Calculations on AlTiZr2 (space group Fm-3m, No. 225) with EAM (force field) yield a unit-cell volume (16 atoms) of 328.0 Å³ and a volume per atom of 20.50 Å³. With r²SCAN, we obtain for Ni4Nb4Si3Ge (space group I4mm, No. 107) a unit-cell volume (24 atoms) of 328.1 Å³ and a volume per atom of 13.67 Å³.